Simulation summary

ordered Sr0.5Ca0.5O (R-3m) was studied in GGA-PBEsol, where its frequency of the lowest Γ-point optical mode (negative values denote imaginary frequencies) equals 138.4 cm^-1, its orientationally averaged electronic relative permittivity ε_r,∞ equals 3.894, its mean coefficient of linear thermal expansion at room temperature equals 12.64 ppm/K, its α_⊥c(300 K) equals 13.00 ppm/K, its linear thermal expansion coefficient parallel to the c axis at room temperature equals 11.93 ppm/K and its Grüneisen parameter at room temperature equals 1.639.

Within GGA-PBEsol, ordered In0.5Al0.5Sb0.125As0.875 (R3m) is found to have a frequency of the lowest Γ-point optical mode (negative values denote imaginary frequencies) of 23.59 cm^-1.

KP3 (I4/mcm) (on the lattice of RbP3) was studied in r²SCAN, where its frequency of the lowest Γ-point optical mode (negative values denote imaginary frequencies) equals 35.02 cm^-1, its orientationally averaged electronic relative permittivity ε_r,∞ equals 4.538 and its mean long-wavelength refractive index equals 2.130.

Pt9Al2Sn (P-3m1) was studied in HISS, where its frequency of the lowest Γ-point optical mode (negative values denote imaginary frequencies) equals 52.46 cm^-1.